When PbTl₂GeS₄(302̄) surface (P2₁/c, monoclinic) (TlPbGeS₃ termination above TlS, from the bulk band edges) is calculated with hybrid DFT (HSE06), the surface EA is 3.3 eV.

When CsYVBr6 (P312) is calculated with r2SCAN+U+rVV10, the ΔE_hull is 51 meV per atom and the volumetric mass density is 3.64 g/cc.

We ran DFT (r2SCAN) on InIr₈ (I4/mmm, tetragonal) and found that its average volume of iridium atoms by Bader partitioning is 15.1 Å³ and its average volume of indium atoms by Bader partitioning is 12.3 Å³.

When NiNb (P2₁/m, monoclinic) is calculated with hybrid DFT (HSE06), the density of electronic states g(E) within roughly 0.2 eV on either side of the Fermi level is 0.743 states/eV per atom and the average electron speed at the Fermi level is 4.127 10⁵ m/s.

When CrInF₆ (C2/m, monoclinic) is calculated with r2SCAN+U+rVV10, the formation energy is -2.9 eV per atom.

When TaPaTl₂O₈ (Cmmm, orthorhombic) is calculated with DFT (r2SCAN), the electron mass parallel to the a-axis is 0.34 m_0, the electron mass parallel to the b-axis is 0.46 m_0 and the electron effective mass along [001] is 0.48 m_0.

We ran DFT (r2SCAN) on Mg₂Te₂O₇ (Cm, monoclinic) (at 600 K) and found that its frequency below which phonons contribute 50% of κ_L is 58 1/cm and its frequency below which phonons contribute 90% of κ_L is 321 1/cm.

When interstitial H in Ba2SrWO6 (C2/m) is calculated with r2SCAN with HSE06 band edges, the ε(0/+) − E_v is 3.79 eV and the E_c − ε(0/+) is 0.51 eV.